Pd2GeSb (space group Pmc2_1) was studied in SOGGA11, where its cell volume V equals 150.3 Å³ and its number of atoms in the cell equals 8.

Within r²SCAN+rVV10, Y4PI5 (space group C2/m) is found to have a unit-cell volume of 643.6 Å³ and a number of atoms in the cell of 20.

Mo2MgLa4O12 (space group C2/m) was studied in r2SCAN, where its unit cell volume (Z = 2) equals 555.6 Å³ and its volume per atom equals 14.62 Å³.

Mg2NiAg (space group P4/mmm) was studied in BEEF-vdW, where its cell volume V equals 66.83 Å³, its number of formula units Z equals 1 and its volume per atom equals 16.71 Å³.

HfCu2S2Se (space group C2/m) was studied in SevenNet-0 (machine-learned potential), where its unit cell volume (24 atoms) equals 488.9 Å³ and its volume per atom equals 20.37 Å³.

MoSeTe (space group Pmmn) was studied in rev-vdW-DF2, where its cell volume (12 atoms) equals 277.2 Å³.

Within rev-vdW-DF2, InCu2Ag (space group F-43m) is found to have a volume of the unit cell of 256.9 Å³, a number of atoms in the cell of 16 and a volume per atom of 16.05 Å³.

HgAg2P8 (space group P2_1/c) was studied in r²SCAN+rVV10, where its conventional cell volume equals 436.0 Å³, its number of formula units Z equals 2 and its volume per atom equals 19.82 Å³.

Within r2SCAN, LiFe6PdN2 (space group P4/mmm) is found to have a volume of the conventional unit cell of 221.2 Å³ and a number of atoms in the cell of 20.

Sn4Sb3As (space group Pm-3m) was studied in PBEsol, where its unit cell volume equals 216.5 Å³ and its number of formula units Z equals 1.

wurtzite aluminum antimonide was studied in MACE-MPA-0 (machine-learned potential), where its volume of the conventional unit cell equals 119.8 Å³ and its number of atoms in the cell equals 4.

Ga4InP2Sb3 (space group R3m) was studied in PBEsol, where its cell volume (hexagonal axes) equals 784.3 Å³ and its number of formula units Z equals 3.

Zr2SiSe6 (space group P21/c) was studied in r²SCAN+rVV10, where its unit cell volume equals 1867 Å³, its number of atoms in the cell equals 72 and its volume per atom equals 25.93 Å³.

Within GFN1-xTB (tight binding), W7Nb (space group Im-3m) is found to have a volume of the conventional unit cell (16 atoms) of 266.8 Å³.

Within LDA, NaKCs4At6 (space group C2/m) is found to have a cell volume of 1186 Å³ and a number of formula units Z of 2.

Within MACE-MPA-0 (machine-learned potential), Pt5PdGe3 (space group Amm2) is found to have a conventional cell volume of 283.1 Å³ and a number of formula units Z of 2.

CeOSe (space group F-43m) was studied in PBE, where its volume of the conventional unit cell (12 atoms) equals 264.9 Å³.

Within MACE-MPA-0+D3(BJ) (machine-learned potential), silver metasilicate (Ag2SiO3) (space group P2_12_12_1) is found to have a cell volume V (Z = 4) of 327.2 Å³.

CdPd (space group P-6m2) was studied in PET-OMat-S (machine-learned potential), where its unit cell volume (2 atoms) equals 35.98 Å³.

Co7W (space group Fm-3m) was studied in LDA, where its conventional cell volume equals 336.4 Å³ and its number of formula units Z equals 4.

In3GaN4 (space group Pm) was studied in MACE-MPA-0 (machine-learned potential), where its unit cell volume (8 atoms) equals 119.4 Å³.

Within LDA, Zr2PtS3Se3 (space group P3m1) is found to have a cell volume of 190.0 Å³ and a number of formula units Z of 1.

V2F5 (space group C2/c) was studied in r²SCAN+rVV10, where its volume of the unit cell (Z = 4) equals 329.6 Å³.

Within PBE, ZnSnTe2 (space group I4/mcm) is found to have a unit cell volume of 468.4 Å³ and a number of atoms in the cell of 16.

Within r2SCAN, Ga2Na2TeSe3 (space group C2) is found to have a unit cell volume of 449.0 Å³ and a number of atoms in the cell of 16.

Within r2SCAN, Ti3MoC4 (space group Cmmm) is found to have a cell volume of 161.9 Å³ and a number of atoms in the cell of 16.

Within r2SCAN, Al3CuSc2 (space group R-3m) is found to have a cell volume (hexagonal axes, 18 atoms) of 306.7 Å³.

strontianite (SrCO3) (space group Pnma) was studied in r²SCAN+rVV10, where its volume of the conventional unit cell equals 253.4 Å³ and its number of atoms in the cell equals 20.

Within PBE+U, Pt4EuC (space group Pnma) is found to have a volume of the conventional unit cell of 404.6 Å³ and a number of formula units Z of 4.

Ni2ThTb2 (space group P4/mbm) was studied in r2SCAN, where its unit cell volume (Z = 2) equals 222.2 Å³.

ScAsS2 (space group C2/c) was studied in PBEsol, where its cell volume V equals 339.1 Å³, its number of atoms in the cell equals 16 and its volume per atom equals 21.20 Å³.

Within r2SCAN, RbCaBr3 (space group Pnma) is found to have a unit cell volume of 680.2 Å³, a number of formula units Z of 4 and a volume per atom of 34.01 Å³.